With r2SCAN, we obtain for RuGa3 [P42/mnm, no. 136] an isochoric heat capacity (50 K) of 28.8 J/(mol K), an isochoric heat capacity (100 K) of 62.4 J/(mol K), an isochoric heat capacity (200 K) of 86.8 J/(mol K), an isochoric heat capacity (298 K) of 93.6 J/(mol K), an isochoric heat capacity (600 K) of 98.0 J/(mol K) and an isochoric heat capacity (1000 K) of 99.2 J/(mol K). Calculations on LaMn2GeSi [I4mm, no. 107] with r2SCAN yield an energy above hull of 2 meV/atom, a cohesive energy of 4.43 eV/atom, a states at Fermi level of 0.45 per eV per atom, an unenhanced Sommerfeld coefficient of 5.25 mJ/(mol K²) and a density of 6.07 g/cm³. With r2SCAN, we obtain for clathrate-I Si an isochoric heat capacity (50 K) of 2.2 J/(mol K), an isochoric heat capacity (100 K) of 7.5 J/(mol K), an isochoric heat capacity (200 K) of 15.9 J/(mol K), an isochoric heat capacity (298 K) of 20.0 J/(mol K), an isochoric heat capacity (600 K) of 23.5 J/(mol K) and an isochoric heat capacity (1000 K) of 24.4 J/(mol K). Experiment gives Si (fcc, Fd-3m) a heat capacity of 19.7 J/(mol K) (293 K). With r2SCAN, we obtain for La2Rh4Ge3Sb [P-4m2, no. 115] an energy above hull of 57 meV/atom, a cohesive energy of 5.30 eV/atom, a states at Fermi level of 0.48 per eV per atom, an unenhanced Sommerfeld coefficient of 11.2 mJ/(mol K²), a density of 8.83 g/cm³ and a formation energy with spin-orbit coupling of -0.922 eV/atom. With r2SCAN, we obtain for Ca6Au2Ga [Fmmm, no. 69] an energy above hull of 54 meV/atom, a cohesive energy of 2.98 eV/atom, a states at Fermi level of 0.53 per eV per atom, an unenhanced Sommerfeld coefficient of 11.25 mJ/(mol K²), a density of 4.36 g/cm³ and a formation energy with spin-orbit coupling of -0.519 eV/atom. With r2SCAN, we obtain for CaCoRuAs2 [I-4m2, no. 119] an energy above hull of 52 meV/atom, a cohesive energy of 4.40 eV/atom, a states at Fermi level of 0.41 per eV per atom, an unenhanced Sommerfeld coefficient of 4.80 mJ/(mol K²) and a density of 6.57 g/cm³. Calculations on Co4Sn5 [P21/m] with r2SCAN yield an energy above hull of 235 meV/atom, a cohesive energy of 3.68 eV/atom, a states at Fermi level of 0.31 per eV per atom, an unenhanced Sommerfeld coefficient of 6.66 mJ/(mol K²), a density of 8.58 g/cm³ and a formation energy with spin-orbit coupling of 0.237 eV/atom. With r2SCAN, we obtain for Ca2MgPt2Sn3 [Cm, no. 8] an energy above hull of 12 meV/atom, a cohesive energy of 4.20 eV/atom, a states at Fermi level of 0.37 per eV per atom, an unenhanced Sommerfeld coefficient of 6.88 mJ/(mol K²), a density of 7.85 g/cm³ and a formation energy with spin-orbit coupling of -0.809 eV/atom. Calculations on WFe5 [P-62m, no. 189] (keeping the WNi5 lattice) with PBEsol+DMFT yield an electronic heat capacity coefficient γ of 30.066 mJ/(mol K²). Calculations on Ca2Sc2Si2O [I4/mmm, no. 139] with r2SCAN yield an energy above hull of 0.0 meV/atom, a cohesive energy of 4.98 eV/atom, a states at Fermi level of 0.09 per eV per atom, an unenhanced Sommerfeld coefficient of 1.54 mJ/(mol K²) and a density of 2.81 g/cm³. With r2SCAN+rVV10, we obtain for ordered Mg0.25Cd0.75Te [P-43m, no. 215] an isochoric heat capacity (50 K) of 24.6 J/(mol K), an isochoric heat capacity (100 K) of 38.6 J/(mol K), an isochoric heat capacity (200 K) of 46.4 J/(mol K), an isochoric heat capacity (298 K) of 48.2 J/(mol K), an isochoric heat capacity (600 K) of 49.4 J/(mol K) and an isochoric heat capacity (1000 K) of 49.8 J/(mol K). Calculations on SrCa5Mg6 [Cmmm] with r2SCAN yield an energy above hull of 31 meV/atom, a cohesive energy of 1.94 eV/atom, a states at Fermi level of 0.79 per eV per atom, an unenhanced Sommerfeld coefficient of 22.3 mJ/(mol K²) and a density of 1.86 g/cm³.